Within RPBE, the FeCo$_{5}$Ge$_{3}$(10$\bar{1}$0) surface (P6$_{3}$/mcm) (remark: on the first side of (10−10), next to Co) is found to have a DFT-RPBE CH$_{4}$ dissociation barrier starting from the gas-phase molecule of 1.20 eV, a DFT-RPBE transition state energy for dissociative chemisorption of CH$_{4}$ of 1.20 eV and an E$_{ads}$(dissociated CH$_{4}$, adjacent fragments, RPBE) of 0.87 eV. Within an estimate of Ce³⁺'s light (r2SCAN+U ΔSCF and a learned potential's force constants, scaled to measurement), LaYI4Br2 (C2) is found to have an est. Ce(III) 5d-to-4f transition energy in emission of 3.12 eV. Within HSE06 hybrid DFT, Ca$_{3}$Fe$_{2}$CuO$_{8}$ (Pmmm) is found to have a net magnetization of 0.61 Bohr magnetons per atom. Within r2SCAN meta-GGA, ZnGaAlSe$_{4}$ (I$\bar{4}$) is found to have a conduction-band effective mass parallel to the ab plane of 0.18 mₑ and an electron effective mass along the c axis of 0.27 mₑ. La$_{2}$ZrN$_{2}$Te$_{2}$ (I4/mmm) was studied in r2SCAN meta-GGA, where its B equals 44.0 GPa. Within r2SCAN meta-GGA, Mg$_{2}$CdO$_{3}$ (P$\bar{3}$m1) is found to have an electronic contribution to the dielectric constant from r2SCAN of 3.76. BeAg2F4 (I-42m) was studied in optB88-vdW (remark: doubtful), where its directionally averaged hole effective mass (harmonic mean) equals 2.297 mₑ. InSbS (C2/m) was studied in r2SCAN with spin–orbit coupling (remark: The undoped crystal's own electrons and holes change the coefficient by 10 μV/K or more up to 10¹⁸ per cm³ at 900 K, and the second set's often at heavier doping and lower temperature too. Those values hang on the gap, and on giving electrons and holes the same relaxation time. r2SCAN usually makes a gap too narrow. HSE06 gives these bands a gap of 1.34 eV), where its Seebeck coefficient at zero doping and T = 600 K equals -482 μV/K and its Seebeck coefficient at zero doping and T = 900 K equals -328 μV/K. Within DFT-LDA, SnIn$_{4}$Te$_{7}$ (P$\bar{3}$m1) (keeping the SnSb$_{4}$Te$_{7}$ lattice) is found to have a DOS near E$_{F}$ (about ±0.4 eV) of 0.408 states/eV per atom. Within r2SCAN meta-GGA, lanthanum aluminum germanide (P6$_{3}$/mmc) is found to have an orbital-resolved DOS at E$_{F}$ for La 5d (eV⁻¹ per La atom) of 0.28, an orbital-resolved DOS at E$_{F}$ for La 4f (eV⁻¹ per La atom) of 0.093, an orbital-resolved DOS at E$_{F}$ for Al 3p (eV⁻¹ per Al atom) of 0.12, an orbital-resolved DOS at E$_{F}$ for Ge 4s (eV⁻¹ per Ge atom) of 0.052 and an orbital-resolved DOS at E$_{F}$ for Ge 4p (eV⁻¹ per Ge atom) of 0.085. Within r2SCAN meta-GGA, YMn2Ga4 (I4/mmm, tetragonal) is found to have a highest spin moment in any atom-centred sphere of 3.44 μ_B. Within r2SCAN meta-GGA, LaMgTiN3 (Cmcm) is found to have an energy above the convex hull of competing phases of 126 meV atom⁻¹.